{"compound": "HgSe", "space_group": "Pnma", "method": "DFT-LDA", "electron band mass [m_e]": 0.26, "measured": "HgSe (F-43m): electron mass = 0.03 m_e (density-of-states)"}
{"compound": "ordered Cs1.5K0.5RuO4", "space_group": "P-3m1, #164", "method": "r2SCAN meta-GGA", "electron band mass [m_e]": 20.00}
{"compound": "ordered Mg0.25Hg0.5Zn0.25S", "space_group": "R3m, #160", "method": "HISS", "electron band mass [m_e]": 0.17}
{"compound": "Ba2LaSbO6", "space_group": "C2/m", "method": "PBEsol+D3", "electron band mass [m_e]": 0.53}
{"compound": "Ba2Cu3O6", "space_group": "P2/m, #10", "method": "r2SCAN meta-GGA", "electron band mass [m_e]": 2.20}
{"compound": "AgF3", "space_group": "Pnma", "method": "r2SCAN meta-GGA", "electron band mass [m_e]": 0.97}
{"compound": "TlBiCoF6", "space_group": "P3, #143", "method": "r2SCAN+U", "electron band mass [m_e]": 15.00}
{"compound": "La2YScO6", "space_group": "P-6m2, #187", "method": "r2SCAN meta-GGA", "electron band mass [m_e]": 0.56}
{"compound": "Rb2PtC6N6", "space_group": "P-31m, #162", "method": "HSE06 hybrid DFT", "electron band mass [m_e]": 4.03}
{"compound": "Na6AsPS8", "space_group": "Pm, #6", "system": "uniaxially strained by +2% along [001], zero transverse strain", "method": "r2SCAN meta-GGA", "remark": "doubtful", "electron band mass [m_e]": 2.06}
{"compound": "LiAgGa2S4", "space_group": "I-4, #82", "method": "r2SCAN meta-GGA", "electron band mass [m_e]": 0.26}
{"compound": "ZnAlBO4", "space_group": "I-4, #82", "method": "HSE06 hybrid DFT", "electron band mass [m_e]": 0.44}
{"compound": "Ba2LaUS6", "space_group": "P21/c", "method": "r2SCAN+rVV10", "electron band mass [m_e]": 7.60}
{"compound": "K3HF2", "space_group": "P-3m1, #164", "method": "MS0", "electron band mass [m_e]": 0.57}
{"compound": "CsCoC4O4", "space_group": "I-4, #82", "method": "r2SCAN meta-GGA", "electron band mass [m_e]": 2.30}
{"compound": "TlAsF6", "space_group": "R-3", "method": "r2SCAN meta-GGA", "electron band mass [m_e]": 0.94}
{"compound": "CsBrF2", "space_group": "R-3m, #166", "method": "DFT (PBEsol)", "electron band mass [m_e]": 1.18}
{"compound": "α-copper gallium oxide", "system": "uniaxial [11-20] strain of +0.75%", "method": "DFT (PBEsol)", "electron band mass [m_e]": 0.47}
{"compound": "ZrPt2Se5Te", "space_group": "Cm, #8", "method": "optB88-vdW", "remark": "doubtful", "electron band mass [m_e]": 0.58}
{"compound": "barium hexafluoroiridate(IV)", "space_group": "R-3, #148", "method": "r2SCAN meta-GGA", "electron band mass [m_e]": 29.00}
{"compound": "K2Ca(SO4)2·H2O", "space_group": "P21/m", "method": "r2SCAN meta-GGA", "electron band mass [m_e]": 0.56}
{"compound": "beta-lead(II) phosphate", "space_group": "R-3m, #166", "method": "r2SCAN+rVV10", "electron band mass [m_e]": 0.61}
{"compound": "Sr2Cr3O8", "space_group": "P-1, #2", "method": "r2SCAN+U", "electron band mass [m_e]": 4.00}
{"compound": "Bi2Sn2Te5", "space_group": "P-3m1, #164", "method": "r2SCAN+rVV10, without spin-orbit coupling, over all directions", "electron band mass [m_e]": 0.22}